compound	space group	method	remark	result
Ti2TaCN2	P4/nmm	r2SCAN	-	unit-cell volume 121.2 Å³; number of atoms in the cell 12
Pd2EuSi2	No. 139	BLYP	-	unit cell volume 191.3 Å³; number of formula units Z 2
HfTiB2	Pmn21	PET-OMAD-S (machine-learned potential)	-	cell volume V 92.72 Å³; number of atoms in the cell 8; volume per atom 11.59 Å³
Hg5S4Te	No. 160	Stillinger-Weber (force field)	-	unit cell volume (hexagonal axes) 796.6 Å³; number of formula units Z 3; volume per atom 26.55 Å³
AlLu3O6	No. 148	r2SCAN	-	volume of the unit cell (hexagonal axes, Z = 6) 741.6 Å³; volume per atom 12.36 Å³
AgZr4	No. 139	r2SCAN	-	cell volume V 219.5 Å³; number of formula units Z 2
PtRuZr2	No. 225	r2SCAN	-	unit-cell volume (Z = 4) 288.2 Å³
K3SeS2	P31m	r²SCAN+rVV10	-	unit cell volume 372.5 Å³; number of atoms in the cell 12
BiInTl2F6	No. 225	PBEsol	-	cell volume V (Z = 4) 828.0 Å³; volume per atom 20.70 Å³
RuZrSi	No. 62	PBEsol	-	unit-cell volume (12 atoms) 189.7 Å³
GaAu5P	No. 123	PBEsol	-	conventional cell volume 121.3 Å³; number of atoms in the cell 7; volume per atom 17.33 Å³
ThSrOS2	No. 129	r²SCAN+rVV10	-	volume of the conventional unit cell 214.3 Å³; number of formula units Z 2
Ga2S2BrI	No. 25	PET-OMat-S+D3(BJ) (machine-learned potential)	-	volume of the unit cell (6 atoms) 148.6 Å³
Cd2SrP2	No. 164	PET-OMat-S (machine-learned potential)	-	conventional cell volume 121.8 Å³; number of formula units Z 1
PdC2	Pa-3	SevenNet-l3i5 (machine-learned potential)	-	unit cell volume (12 atoms) 127.8 Å³
L12 Au3Pd	-	optB86b-vdW	-	cell volume V (Z = 1) 67.12 Å³
Al4RhCa	No. 51	r2SCAN	-	unit cell volume (12 atoms) 220.4 Å³; volume per atom 18.37 Å³
sulfohalite (Na6S2O8ClF)	-	r2SCAN	-	unit cell volume 1011 Å³; number of atoms in the cell 72; volume per atom 14.04 Å³
ThTe2BrCl	No. 2	r²SCAN+D4	-	volume of the conventional unit cell (10 atoms) 348.0 Å³
SnGeF8	No. 12	PBE+D3(BJ)	-	cell volume V (20 atoms) 266.4 Å³; volume per atom 13.32 Å³
Ga2S3	No. 167	TM	doubtful: the cell isn't fully relaxed	unit cell volume (hexagonal axes) 539.6 Å³; number of formula units Z 6
Au3Ho	No. 59	SCAN	-	volume of the unit cell 151.9 Å³; number of atoms in the cell 8; volume per atom 18.99 Å³
orthorhombic CrAs	-	PET-OMat-S (machine-learned potential)	-	conventional cell volume (8 atoms) 121.8 Å³
2H-AlAgO2	-	HSE06	-	unit-cell volume (8 atoms) 88.30 Å³; volume per atom 11.04 Å³
ZnHg3Te4	P-43m	Stillinger-Weber (force field)	-	cell volume 258.5 Å³; number of atoms in the cell 8
MnTe	No. 194	r2SCAN	-	unit-cell volume (4 atoms) 97.92 Å³
AlFeLa2O6	No. 225	MACE-MPA-0 (machine-learned potential)	-	unit-cell volume 465.1 Å³; number of atoms in the cell 40
Cu5Si3	No. 11	r2SCAN	-	cell volume 1093 Å³; number of formula units Z 10
Al6PNAs4	No. 25	GFN1-xTB (tight binding)	-	unit cell volume 235.6 Å³; number of atoms in the cell 12
Co6Ir6WMoTa2	No. 44	MACE-MPA-0 (machine-learned potential)	-	conventional cell volume (32 atoms) 433.6 Å³
MoNb2CN2	No. 38	PET-MAD-S 1.6 (machine-learned potential)	-	conventional cell volume (Z = 2) 129.9 Å³
CuAl2	No. 164	PET-MAD-S 1.6 (machine-learned potential)	-	cell volume (Z = 1) 42.72 Å³; volume per atom 14.24 Å³